First-principles data

When Ni$_{2}$O$_{6}$TaY (R3) is calculated with CHGNet 0.3.0 (machine-learned potential), the elastic constant C$_{44}$ is 50.00 GPa, the Poisson's ratio (Hill) is 0.336, the longitudinal wave velocity of the polycrystalline aggregate is 5.254 km s⁻¹, the transverse acoustic velocity v$_{T}$ in polycrystalline form is 2.614 km s⁻¹ and the elastic-constant Debye temperature T$_{D}$ is 383.7 K.